DFT results

compound	symmetry	method	unit cell volume (Z = 1) [Å³]
Ba4TlGa	P4/mmm	r²SCAN	276.5